DFT results

1. NZnZr2 (P6_3/mmc): r²SCAN formation energy relative to the convex hull 113 meV atom⁻¹, cohesion energy 5.47 eV atom⁻¹, density of states at the Fermi energy 0.38 per eV per atom, bare Sommerfeld coefficient 3.64 mJ/(mol K²), density 6.67 g/cm^3
2. W4Fe3 (P6/mmm): r²SCAN formation energy relative to the convex hull 162 meV atom⁻¹, cohesion energy 6.39 eV atom⁻¹, density of states at the Fermi energy 0.93 per eV per atom, bare Sommerfeld coefficient 15.26 mJ/(mol K²), density 15.51 g/cm^3, formation enthalpy with spin-orbit coupling 0.164 eV atom⁻¹
3. La4HfAs5 (I4): r²SCAN+rVV10 formation energy relative to the convex hull 60 meV atom⁻¹, cohesion energy 5.53 eV atom⁻¹, density of states at the Fermi energy 0.23 per eV per atom, bare Sommerfeld coefficient 5.5 mJ/(mol K²), density 6.79 g/cm^3, formation enthalpy with spin-orbit coupling -1.644 eV atom⁻¹
4. BaPtGe3 (I4mm): r²SCAN formation energy relative to the convex hull 0.0 meV atom⁻¹, cohesion energy 4.55 eV atom⁻¹, density of states at the Fermi energy 0.31 per eV per atom, bare Sommerfeld coefficient 3.60 mJ/(mol K²), density 8.44 g/cm^3, formation enthalpy with spin-orbit coupling -0.669 eV atom⁻¹